First-principles data

PBEsol predicts that HgMg<sub>2</sub>Ge [Fm-3m] has a lowest ω<sub>opt</sub>(Γ) (< 0 if imaginary) of 75.30 cm^-1.
PBEsol gives AlZnCa [F-43m] a lowest ω<sub>opt</sub>(Γ) (< 0 if imaginary) of 169.7 cm^-1.
HSE06 gives TiSi<sub>2</sub>C<sub>3</sub> [Imm2] a lowest ω<sub>opt</sub>(Γ) (< 0 if imaginary) of 228.1 cm^-1.
PBEsol predicts that ordered Ga<sub>0.2</sub>Sc<sub>0.8</sub>N [Imm2] has a lowest ω<sub>opt</sub>(Γ) (< 0 if imaginary) of 104.8 cm^-1, an average electronic part of the relative permittivity of 6.689 and a n<sub>avg</sub> (long-wavelength limit, mean over directions) of 2.586.
Stillinger-Weber (force field) predicts that ordered Cd<sub>0.25</sub>Zn<sub>0.75</sub>Se<sub>0.75</sub>Te<sub>0.25</sub> [Pmm2] has a lowest ω<sub>opt</sub>(Γ) (< 0 if imaginary) of 62.35 cm^-1.
PET-OMAD-S (machine-learned potential) predicts that Cd2ZnSeTe2 [C222] has a lowest ω<sub>opt</sub>(Γ) (< 0 if imaginary) of 20.94 cm^-1.
PET-MAD-S 1.6 (machine-learned potential) predicts that ordered Mg<sub>0.2</sub>Zn<sub>0.8</sub>Te [I-4m2] has a lowest ω<sub>opt</sub>(Γ) (< 0 if imaginary) of 39.12 cm^-1, a lattice thermal conductivity at 300 K, averaged over x, y and z of 18.09 W/mK, a κ<sub>ph</sub>(300 K) perpendicular to the c axis of 21.09 W/mK and a lattice thermal conductivity (κ<sub>xx</sub> + κ<sub>yy</sub> + κ<sub>zz</sub>)/3 at 300 K with one isotope per element of 18.81 W/mK.
PBEsol predicts that PbLi<sub>2</sub>Se<sub>2</sub> [P-3m1] has a lowest ω<sub>opt</sub>(Γ) (< 0 if imaginary) of 64.80 cm^-1, an average electronic part of the relative permittivity of 8.238, a lattice thermal conductivity at 300 K, averaged over x, y and z of 2.233 W/mK, a κ<sub>ph</sub>(300 K) perpendicular to the c axis of 2.150 W/mK, a lattice contribution to the c-axis thermal conductivity at 300 K of 2.399 W/mK and a lattice thermal conductivity (κ<sub>xx</sub> + κ<sub>yy</sub> + κ<sub>zz</sub>)/3 at 300 K with one isotope per element of 2.252 W/mK.
HSE06 gives CuPdHfY [F-43m] a lowest ω<sub>opt</sub>(Γ) (< 0 if imaginary) of 37.23 cm^-1.
r²SCAN gives ZnMg<sub>2</sub>P<sub>2</sub> [P3m1] a lowest ω<sub>opt</sub>(Γ) (< 0 if imaginary) of 121.4 cm^-1, a κ<sub>ph</sub>(300 K) perpendicular to the c axis of 2.377 W/mK and a lattice thermal conductivity (κ<sub>xx</sub> + κ<sub>yy</sub> + κ<sub>zz</sub>)/3 at 300 K with one isotope per element of 2.064 W/mK.
HSE03 gives L12 Fe3Ga [Pm-3m] (+1% biaxial strain in the (001) plane) a lowest ω<sub>opt</sub>(Γ) (< 0 if imaginary) of 191.5 cm^-1.
PBEsol+D3 gives CO<sub>2</sub> [P4<sub>2</sub>/mnm] a lowest ω<sub>opt</sub>(Γ) (< 0 if imaginary) of 94.07 cm^-1.
MACE-MPA-0 (machine-learned potential) gives Y<sub>2</sub>Te<sub>3</sub> [Fddd] a lowest ω<sub>opt</sub>(Γ) (< 0 if imaginary) of 35.58 cm^-1.
PET-OMAD-S (machine-learned potential) predicts that ZrTiC2 [Pmmn] has a lowest ω<sub>opt</sub>(Γ) (< 0 if imaginary) of 196.0 cm^-1.
r²SCAN gives CsNa2TlCl4 [P2/m] a lowest ω<sub>opt</sub>(Γ) (< 0 if imaginary) of 30.09 cm^-1, an average electronic part of the relative permittivity of 2.857 and a n<sub>avg</sub> (long-wavelength limit, mean over directions) of 1.690.
HSE06+D3 gives TiP<sub>2</sub>O<sub>6</sub>F<sub>2</sub> [P-3m1] (under biaxial strain of -0.75% in the (0001) plane) a lowest ω<sub>opt</sub>(Γ) (< 0 if imaginary) of -76.69 cm^-1.
Stillinger-Weber (force field) gives HgCd<sub>5</sub>Se<sub>4</sub>Te<sub>2</sub> [P3m1] (+4.5% [11-20] uniaxial strain, lateral dimensions fixed) a lowest ω<sub>opt</sub>(Γ) (< 0 if imaginary) of 26.50 cm^-1.
r²SCAN gives In<sub>6</sub>N<sub>5</sub>P [P31m] a lowest ω<sub>opt</sub>(Γ) (< 0 if imaginary) of 78.02 cm^-1.
PBE0-1/3 predicts that Tl<sub>2</sub>CaGeSe<sub>4</sub> [I-42m] has a lowest ω<sub>opt</sub>(Γ) (< 0 if imaginary) of 25.59 cm^-1.
r²SCAN gives CuPd [C2/m] a lowest ω<sub>opt</sub>(Γ) (< 0 if imaginary) of 82.39 cm^-1.
PET-OMat-S (machine-learned potential) predicts that InK<sub>3</sub>Br<sub>4</sub> [I4/mmm] has a lowest ω<sub>opt</sub>(Γ) (< 0 if imaginary) of 19.21 cm^-1.
rVV10 predicts that Sn2STe [R-3m] (at 2 GPa) has a lowest ω<sub>opt</sub>(Γ) (< 0 if imaginary) of -26.92 cm^-1.
PET-OMat-S (machine-learned potential) gives AgNi<sub>3</sub>Ru<sub>2</sub> [P4/mmm] (constrained to the Fe<sub>2</sub>Ni<sub>3</sub>Ag lattice) a lowest ω<sub>opt</sub>(Γ) (< 0 if imaginary) of 100.2 cm^-1.
MACE-MPA-0 (machine-learned potential) gives BaZnTe2O7 [Ama2] a lowest ω<sub>opt</sub>(Γ) (< 0 if imaginary) of 52.36 cm^-1.